With r2SCAN+rVV10, we obtain for rhombohedral CaZrAs<sub>2</sub> (R-3m, No. 166) a shear modulus μ of 53 GPa and a Young's modulus (Y) of 130 GPa.
Calculations on N vacancy in orthorhombic BeSiN2 (Pna21) (site 4a at 0.08 0.62 0.37) with DFT-HSE06 yield an ε(-/2-) − E<sub>v</sub> of 5.73 eV, an E<sub>c</sub> − ε(-/2-) of 0.77 eV, an ε(2-/3-) − E<sub>v</sub> of 6.30 eV and an E<sub>c</sub> − ε(2-/3-) of 0.20 eV.
With r2SCAN+rVV10, we obtain for hexagonal tripotassium antimonide (P6<sub>3</sub>/mmc, No. 194) (remark: has imaginary modes) a most negative vibrational frequency of the lattice of -16 cm^-1, a high-frequency edge of the phonon DOS of 147 cm^-1 and a highest zone-center longitudinal optical phonon frequency of 147 cm^-1.
Calculations on CsAu4Bi4 (P42/nmc) with r2SCAN+rVV10 yield a calculated density of 11.48 g cm⁻³, a signed distance to the hull of all other phases (positive above) of 2 meV/atom, a cohesive energy per atom of 3.02 eV per atom and a D(E<sub>F</sub>) of 0.26 per eV per atom.
With DFT-r2SCAN, we obtain for cubic La<sub>12</sub>Si<sub>6</sub>Bi (Im-3, No. 204) a net spin moment with SOC of 2.54 μB per formula unit.
With PBE0, we obtain for a H–Sr defect pair (H<sub>i</sub>–Sr<sub>Zr</sub>) in monoclinic zirconium(IV) oxide (P2<sub>1</sub>/c, No. 14) an ε(-/3-) − E<sub>v</sub> of 4.76 eV.
Calculations on tetragonal CoIrAl<sub>2</sub> (P4/mmm, No. 123) with DFT-r2SCAN yield an unscreened free-carrier plasma energy ħω_p of 4.49 eV, a minimum unscreened ħω_p over polarizations of 4.07 eV, a first (lowest) plasmon energy of 21.37 eV, a solar absorptance α<sub>s</sub> (opaque) of 47 %, a visible transmittance T<sub>vis</sub> at a film thickness of 10 nm of 28 % and a spectral width of the hyperbolic regime of 0.00 eV.
With DFT-r2SCAN, we obtain for monoclinic BePdF<sub>6</sub> (P2<sub>1</sub>/c, No. 14) a calculated density of 4.04 g cm⁻³, a signed distance to the hull of all other phases (positive above) of 23 meV/atom and a cohesive energy per atom of 3.76 eV per atom.
Calculations on tetragonal LaPdGeN (P4/nmm, No. 129) with DFT-PBEsol yield a theoretical band-gap energy of 0.00 eV.
Calculations on Ni at the Hf position (Ni<sub>Hf</sub>) in tetragonal dihafnium silicide (I4/mcm, No. 140) (6.25% Ni) with PBEsol+DMFT yield a largest local d moment surviving at long times in the paramagnet of 0.108 μ_B and a maximum instantaneous local moment of a d shell of 1.061 μ_B.
Calculations on antisite Ga on the Cu sublattice (Ga<sub>Cu</sub>) in tetragonal CuHg<sub>2</sub>GaS<sub>4</sub> (I-4, No. 82) with r2SCAN with HSE06 band edges (remark: further charges may be stable) yield an ε(2+/+) − E<sub>v</sub> of 0.96 eV, an E<sub>c</sub> − ε(2+/+) of 0.02 eV, an ε(+/0) − E<sub>v</sub> of 0.97 eV and an E<sub>c</sub> − ε(+/0) of 0.00 eV.
With DFT-r2SCAN, we obtain for tetragonal Mn<sub>2</sub>NiGe (P4/mmm, No. 123) a V/N of 13.1 A^3/atom.